Calculated properties

Crystal	Space group	Functional	Electron–hole binding energy of the lowest direct excitonic state [eV]	E_opt (first bright exciton) [eV]	Photon energy at which the absorption coefficient reaches 10 μm⁻¹ [eV]	Reflectance at 589 nm [%]	Real part of the complex refractive index at 589 nm
rhombohedral K₂NaYCl₆	R-3, #148	HSE06+BSE	2.029	5.011	4.952	7.583	1.760